Computed values

CaCuAs (calcium copper arsenide) (space group P63/mmc)
functional: derived from AMSET without the carriers' screening of phonons (r²SCAN's bands fitted to HSE06's, with spin-orbit coupling), and from the phonons' Boltzmann equation (r²SCAN)
ZT_max (p-type, T = 600 K, κph scaled from 300 K): 0.264

Zn2AuInTe4 (zinc gold indium telluride) (space group I-4)
functional: derived from AMSET without the carriers' screening of phonons (r²SCAN's bands fitted to HSE06's, with spin-orbit coupling), and from the phonons' Boltzmann equation (r²SCAN)
ZT_max (p-type, T = 600 K, κph scaled from 300 K): 1.17

B2CS (space group I-42d)
functional: derived from AMSET without the carriers' screening of phonons (r²SCAN's bands fitted to HSE06's, with spin-orbit coupling), and from the phonons' Boltzmann equation (r²SCAN)
ZT_max (p-type, T = 600 K, κph scaled from 300 K): 0.020